Calculations on intermetallic Sr2Ir2In3Sn [No. 8] with r²SCAN yield a colour CIELAB (L*) of 74, a colour CIELAB (a*) of 4, a colour CIELAB (b*) of 3 and a colour CIELAB (C*) of 5.

Calculations on Ta4Nb3 [R-3m] with r²SCAN yield a colour CIELAB (L*) of 72, a colour CIELAB (a*) of 3, a colour CIELAB (b*) of -5 and a colour CIELAB (C*) of 6.

With r²SCAN, we obtain for the gold tin antimonide Au4SnSb [No. 12] a colour CIELAB (L*) of 91, a colour CIELAB (a*) of 0.00, a colour CIELAB (b*) of 4 and a colour CIELAB (C*) of 4.

Calculations on intermetallic Sc2Zn3Al3 [No. 6] with r²SCAN yield a colour CIELAB (L*) of 82, a colour CIELAB (a*) of -1, a colour CIELAB (b*) of 7 and a colour CIELAB (C*) of 7.

With r²SCAN, we obtain for intermetallic BaAuZn2Al [No. 44] a colour CIELAB (L*) of 84, a colour CIELAB (a*) of -1, a colour CIELAB (b*) of 5 and a colour CIELAB (C*) of 5.

With r²SCAN, we obtain for TaRuSi [P-62m] a colour CIELAB (L*) of 80, a colour CIELAB (a*) of -3, a colour CIELAB (b*) of 1 and a colour CIELAB (C*) of 3.

Calculations on Y2Pt2Ga [C2/c] with r²SCAN yield a colour CIELAB (L*) of 78, a colour CIELAB (a*) of 2, a colour CIELAB (b*) of 10 and a colour CIELAB (C*) of 10.

Calculations on As2 Ba2 Sb1 [No. 127] with r²SCAN+rVV10 yield a colour CIELAB (L*) of 72, a colour CIELAB (a*) of -5, a colour CIELAB (b*) of 1 and a colour CIELAB (C*) of 5.

With r²SCAN, we obtain for VRhSb [F-43m] a colour CIELAB (L*) of 74, a colour CIELAB (a*) of -6, a colour CIELAB (b*) of 2 and a colour CIELAB (C*) of 6.

Calculations on intermetallic ScCo2Ni4 [No. 139] with r²SCAN yield a colour CIELAB (L*) of 82, a colour CIELAB (a*) of 2, a colour CIELAB (b*) of -1 and a colour CIELAB (C*) of 2.

Calculations on intermetallic ZrPdPt4 [No. 12] with r²SCAN yield a colour CIELAB (L*) of 80, a colour CIELAB (a*) of 2, a colour CIELAB (b*) of 5 and a colour CIELAB (C*) of 5.

With r²SCAN, we obtain for intermetallic CaRh2In3 [No. 63] a colour CIELAB (L*) of 75, a colour CIELAB (a*) of 2, a colour CIELAB (b*) of 7 and a colour CIELAB (C*) of 7.

Calculations on intermetallic Ca2Sn2Bi3 [No. 12] with r²SCAN+rVV10 yield a colour CIELAB (L*) of 78, a colour CIELAB (a*) of 1, a colour CIELAB (b*) of -4 and a colour CIELAB (C*) of 4.

With r²SCAN, we obtain for intermetallic Nb2Rh2Pd [No. 12] a colour CIELAB (L*) of 82, a colour CIELAB (a*) of 0.00, a colour CIELAB (b*) of 1 and a colour CIELAB (C*) of 1.

Calculations on La2Ru [Pnma] with r²SCAN yield a colour CIELAB (L*) of 78, a colour CIELAB (a*) of 0.00, a colour CIELAB (b*) of 0.00 and a colour CIELAB (C*) of 1.

With r²SCAN, we obtain for BaMgGaAl2 [Imm2] a colour CIELAB (L*) of 79, a colour CIELAB (a*) of 1, a colour CIELAB (b*) of -3 and a colour CIELAB (C*) of 3.

With r²SCAN, we obtain for intermetallic Ca5Rh3 [No. 193] a colour CIELAB (L*) of 74, a colour CIELAB (a*) of 4, a colour CIELAB (b*) of 2 and a colour CIELAB (C*) of 4.

Calculations on intermetallic SrYPd2In4 [No. 38] with r²SCAN yield a colour CIELAB (L*) of 78, a colour CIELAB (a*) of -1, a colour CIELAB (b*) of 0.00 and a colour CIELAB (C*) of 1.

With r²SCAN, we obtain for the iron ruthenium silicide Fe2RuSi [No. 47] a colour CIELAB (L*) of 81, a colour CIELAB (a*) of 1, a colour CIELAB (b*) of 3 and a colour CIELAB (C*) of 3.

Calculations on the lanthanum magnesium aluminum oxide La3MgAl2O9 [No. 164] with r²SCAN yield a colour CIELAB (L*) of 34, a colour CIELAB (a*) of -4, a colour CIELAB (b*) of -6 and a colour CIELAB (C*) of 7.

Calculations on the strontium iridium germanide SrIrGe3 [No. 107] with r²SCAN yield a colour CIELAB (L*) of 77, a colour CIELAB (a*) of 6, a colour CIELAB (b*) of 9 and a colour CIELAB (C*) of 11.

With r²SCAN, we obtain for the scandium rhodium tin boride Sc2Rh5SnB2 [No. 127] a colour CIELAB (L*) of 76, a colour CIELAB (a*) of -2, a colour CIELAB (b*) of 7 and a colour CIELAB (C*) of 7.

With r²SCAN, we obtain for intermetallic HfNi9Al2 [No. 123] a colour CIELAB (L*) of 84, a colour CIELAB (a*) of 0.00, a colour CIELAB (b*) of 7 and a colour CIELAB (C*) of 7.

With r²SCAN, we obtain for La2Cu2Si [Cmmm] a colour CIELAB (L*) of 78, a colour CIELAB (a*) of -3, a colour CIELAB (b*) of -1 and a colour CIELAB (C*) of 4.